Computed values

- Y2Ti2O5S2 (YTOS) (I4/mmm): r²SCAN with spin–orbit coupling (remark: The undoped crystal's own electrons and holes change the coefficient by 10 μV/K or more up to 10¹⁸ per cm³ at 900 K, and the second set's often at heavier doping and lower temperature too. Those values hang on the gap, and on giving electrons and holes the same relaxation time. r2SCAN usually makes a gap too narrow. HSE06 gives these bands a gap of 1.91 eV) Seebeck coefficient S of the undoped material at 600 K -148 μV K⁻¹, Seebeck coefficient S of the undoped material at 900 K -157 μV K⁻¹
- Na2Pb3Te4 (C2/m): HSE computed smallest direct gap 1.88 eV, computed fundamental gap including spin–orbit effects 1.11 eV, computed direct band gap with SOC 1.15 eV
- film of CuS2 on Ge (110): r²SCAN with HSE06 band edges (remark: this method failed its lab check) n-type Schottky barrier height 0.58 eV, p-type Schottky barrier height 0.07 eV
- rock-salt TiC (Fm-3m), Ce substituting for Ti, 1 in 16: SevenNet-0 (machine-learned potential) ΔE_sub 2.98 eV